Computed values

At the PET-OMAD-S (machine-learned potential) level, PbSb (space group P$\bar{6}$m2) shows a unit cell volume of 56.41 Å³ and a number of atoms in the cell of 2.
At the r²SCAN+rVV10 level, CsTl$_2$I$_3$ (space group Immm) shows a volume of the conventional unit cell (Z = 2) of 569.8 Å³.
At the MACE-MPA-0 (machine-learned potential) level, Zr3Nb2MoN6 (space group P3m1) shows a unit cell volume (12 atoms) of 137.0 Å³.
According to DFT (r2SCAN), L10 NiPt (space group P4/mmm) has a conventional cell volume (2 atoms) of 26.22 Å³.
According to PET-MAD-S 1.6 (machine-learned potential), Zr$_6$GeSb$_2$ (space group P$\bar{6}$2c) has a unit cell volume of 397.3 Å³, a number of formula units Z of 2 and a volume per atom of 22.07 Å³.
According to DFT (r2SCAN), Be$_2$Al$_2$Si$_2$P$_5$N (space group P1) has a cell volume V of 191.8 Å³ and a number of atoms in the cell of 12.
According to DFT (r2SCAN), Ti$_3$NiC (space group Cmcm) has a unit cell volume of 263.2 Å³, a number of formula units Z of 4 and a volume per atom of 13.16 Å³.
At the MACE-MPA-0 (machine-learned potential) level, MnAl$_6$Sn$_2$ (space group P$\bar{6}$2m) shows a unit cell volume of 165.4 Å³ and a number of formula units Z of 1.
At the PET-MAD-S 1.6+D3(BJ) (machine-learned potential) level, Y$_4$N$_2$S$_2$Se (space group C2/m) shows a unit cell volume of 390.1 Å³, a number of atoms in the cell of 18 and a volume per atom of 21.67 Å³.
At the MACE-MPA-0 (machine-learned potential) level, rutile NbO$_2$ shows a volume of the conventional unit cell (6 atoms) of 73.35 Å³.
According to DFT (PBEsol), FePd3 (space group I4/mmm) has a cell volume V of 111.9 Å³, a number of formula units Z of 2 and a volume per atom of 13.99 Å³.
According to DFT (PBE), Fe$_2$Rh$_3$B$_2$C$_2$ (space group P6$_3$/mmc) has a unit cell volume (18 atoms) of 178.7 Å³.
At the DFT (r2SCAN) level, ThSbSe (space group P4/nmm) shows a unit-cell volume (6 atoms) of 161.6 Å³.
At the DFT (r2SCAN) level, RhB (space group P$\bar{6}$m2) shows a volume of the unit cell of 20.78 Å³ and a number of formula units Z of 1.
At the MACE-MPA-0 (machine-learned potential) level, Pt3CuGe6 (space group R-3m) shows a volume of the conventional unit cell (hexagonal axes) of 540.3 Å³ and a number of formula units Z of 3.
At the HSEsol level, LaInSe$_2$ (space group Fm$\bar{3}$m) shows a cell volume of 401.0 Å³, a number of atoms in the cell of 16 and a volume per atom of 25.06 Å³.
At the r²SCANh level, TaAlF$_6$ (space group Fm$\bar{3}$m) shows a conventional cell volume of 765.6 Å³, a number of formula units Z of 4 and a volume per atom of 23.93 Å³.
At the DFT (r2SCAN) level, KLi$_2$Sb (space group Fm$\bar{3}$m) shows a cell volume (16 atoms) of 372.8 Å³.
According to DFT (r2SCAN), CaLaPtCu (space group F-43m) has a unit cell volume of 364.6 Å³, a number of formula units Z of 4 and a volume per atom of 22.79 Å³.
At the MACE-MPA-0 (machine-learned potential) level, Hf$_2$Ni (space group I4/mcm) shows a cell volume V (12 atoms) of 216.1 Å³ and a volume per atom of 18.01 Å³.
At the PET-MAD-S 1.6 (machine-learned potential) level, LuTiO3Cl (space group C2/m) shows a unit cell volume (24 atoms) of 347.5 Å³.
According to DFT (LDA), Ga$_4$Sb$_3$P (space group P$\bar{4}$3m) has a conventional cell volume of 203.6 Å³ and a number of formula units Z of 1.
According to r²SCAN+SOC, LaAg2Sn2 (space group I4/mmm) has a unit cell volume (Z = 2) of 246.6 Å³.
According to r²SCAN+rVV10, BaLaTl2 (space group Fm-3m, cubic) has a cell volume of 544.5 Å³ and a number of formula units Z of 4.